First-principles data

At the r2SCAN+rVV10 level, CuGa<sub>3</sub>P<sub>2</sub>Se<sub>2</sub> in P-4m2 shows a net magnetic moment of 0.00 μB per formula unit.